DFT results

According to Hartree-Fock, Ca3MgC6 in Pm, monoclinic has a unit cell volume (Z = 1) of 170.9 Å³.
According to r2SCAN+D3(BJ)-ATM, MgZn3SnSiO8 in R3m, rhombohedral has a unit cell volume (hexagonal axes) of 440.9 Å³ and a number of atoms in the cell of 42.